DFT results

With MACE-MPA-0 (machine-learned potential), we obtain for ordered Ga$_{0.75}$Al$_{0.25}$Sb$_{0.75}$As$_{0.25}$ (No. 160) a cell volume (hexagonal axes) of 679.3 Å³, a number of atoms in the cell of 24 and a volume per atom of 28.31 Å³.
Calculations on Nb$_{8}$Zr$_{3}$C$_{7}$ (No. 164) with r2SCAN yield a cell volume (18 atoms) of 247.9 Å³.
Calculations on Sr$_{2}$Sb$_{2}$O$_{2}$Te$_{3}$ (No. 12) with HSE06 yield a cell volume of 495.2 Å³ and a number of atoms in the cell of 18.
With r2SCAN+rVV10, we obtain for AlLiCs$_{2}$Cl$_{6}$ (No. 164) a cell volume of 261.3 Å³ and a number of atoms in the cell of 10.
With EAM (force field), we obtain for PtCo$_{4}$Mo (No. 216) a cell volume (Z = 4) of 302.0 Å³ and a volume per atom of 12.58 Å³.
With PBEsol, we obtain for Cd$_{5}$MgO$_{6}$ (No. 157) a cell volume of 183.7 Å³ and a number of atoms in the cell of 12.
With r2SCAN, we obtain for BaSi2 (P6/mmm) a cell volume (3 atoms) of 76.23 Å³ and a volume per atom of 25.41 Å³.
With PET-OMAD-S (machine-learned potential), we obtain for SnNbC$_{2}$ (No. 160) a cell volume (hexagonal axes) of 179.8 Å³, a number of formula units Z of 3 and a volume per atom of 14.99 Å³.
With r2SCAN, we obtain for AlPt$_{2}$Tb (No. 194) a cell volume of 149.4 Å³ and a number of formula units Z of 2.
With r2SCAN+rVV10, we obtain for NbZrSr$_{2}$Rb$_{4}$O$_{7}$N (No. 7) a cell volume of 544.0 Å³ and a number of formula units Z of 2.
Calculations on antifluorite potassium hexachloroplatinate(IV) (No. 225) with LDA yield a cell volume of 830.8 Å³, a number of atoms in the cell of 36 and a volume per atom of 23.08 Å³.
With r2SCAN, we obtain for Ni$_{5}$Pd (No. 187) a cell volume of 68.84 Å³ and a number of atoms in the cell of 6.
Calculations on InZn$_{5}$ (No. 123) with r2SCAN yield a cell volume of 97.98 Å³, a number of atoms in the cell of 6 and a volume per atom of 16.33 Å³.
Calculations on C12H8CuN4O2 (P21) with r2SCAN+rVV10 yield a cell volume of 569.2 Å³ and a number of atoms in the cell of 54.
With r2SCAN+D3(BJ), we obtain for In$_{2}$AlSe$_{3}$ (No. 1) a cell volume of 334.7 Å³ and a number of formula units Z of 2.
With PET-MAD-S 1.6 (machine-learned potential), we obtain for AlMo$_{6}$Si (No. 200) a cell volume of 119.3 Å³ and a number of formula units Z of 1.